## orthorhombic Ta6VMn5 in Cmmm, no. 65
r²SCAN results
site-averaged V spin moment m_s in atom-centred spheres: 1.03 Bohr magnetons